Cd2SrI6 [P-31m] by r2SCAN+rVV10 => volume of the unit cell (Z = 1) 354.2 Å³
orthorhombic zinc germanium nitride [Pna21] by HSE06 => volume of the unit cell (16 atoms) 181.8 Å³
Ga3AlSb4 [P-43m] by MACE-MPA-0+D3(BJ) (machine-learned potential) => volume of the unit cell 230.0 Å³, number of formula units Z 1, volume per atom 28.75 Å³
CoIBr [P3m1] by r2SCAN+U+rVV10 => volume of the unit cell (3 atoms) 83.97 Å³
InK2 [P6/mmm] by LAK => volume of the unit cell (Z = 1) 125.2 Å³
C15 Laves phase Pd2Ba by OFR2 => volume of the unit cell (Z = 8) 498.9 Å³, volume per atom 20.79 Å³
NiV6As [Pm-3] by r2SCAN => volume of the unit cell 102.9 Å³, number of atoms in the cell 8
fcc nickel by WC => volume of the unit cell (4 atoms) 41.83 Å³
cubic BAs [F-43m] by r2SCAN => volume of the unit cell (8 atoms) 109.5 Å³
In20La12O47Te [P1] by HSE06 => volume of the unit cell (Z = 1) 1214 Å³
ordered Ga0.5Al0.5P [R3m] by GFN1-xTB (tight binding) => volume of the unit cell (hexagonal axes) 263.2 Å³, number of atoms in the cell 12
InAlCuAgTe4 [I-4] by HSEsol => volume of the unit cell 474.1 Å³, number of formula units Z 2, volume per atom 29.63 Å³
beta-beryllium nitride by r2SCAN => volume of the unit cell (10 atoms) 67.77 Å³, volume per atom 6.777 Å³
SrCa3Zn2N4 [Amm2] by r2SCAN => volume of the unit cell (20 atoms) 338.1 Å³
TiZrHf4N4O6 [Cm] by PET-MAD-S 1.6 (machine-learned potential) => volume of the unit cell 437.2 Å³, number of formula units Z 2, volume per atom 13.66 Å³
Y6Ni2N [P21/c] by r2SCAN => volume of the unit cell (Z = 2) 415.6 Å³
walstromite (Ca2BaSi3O9) by r2SCAN => volume of the unit cell (30 atoms) 398.7 Å³, volume per atom 13.29 Å³
Bi2SnSr [I4/mmm] by PET-OMAD-S (machine-learned potential) => volume of the unit cell 480.5 Å³, number of formula units Z 4
SnGeSi2O8 [P3m1] by rigid-ion Morse (force field) => volume of the unit cell 247.3 Å³, number of atoms in the cell 12
GaAgPd5 [P4/mmm] by r2SCAN => volume of the unit cell (Z = 1) 111.2 Å³
Cr2SbAsO6 [R3] by r2SCAN => volume of the unit cell (hexagonal axes) 430.5 Å³, number of formula units Z 3
GaFeNbLi [F-43m] by PBEsol => volume of the unit cell 205.3 Å³, number of formula units Z 4
BeMg2O3 [Imm2] by PBE => volume of the unit cell (12 atoms) 123.6 Å³
Fe2Pt3Mn [C2/m] by PET-OMat-S (machine-learned potential) (remark: not the ground state) => volume of the unit cell 171.7 Å³, number of atoms in the cell 12